Calculated properties

Compound; Symmetry; Theory; Formation energy [eV/atom]
Mg2Hg2S3Te; R3m; HSE06 hybrid DFT; -0.72
LiTaN2; #166; SevenNet-0 (machine-learned potential); -1.05
CaInO(BO3); #62; r2SCAN meta-GGA; -2.64
Hf2Se3; #9; r2SCAN meta-GGA; -1.45
CoAl2Se4; #166; r²SCAN+rVV10; -0.76
K2CdPo2; #72; r²SCAN+rVV10; -0.86
Cd2Cu2SiGe; #187; HSE06 hybrid DFT; 0.23
Al2Ga3P3Se3; #6; HSE06 hybrid DFT; -0.70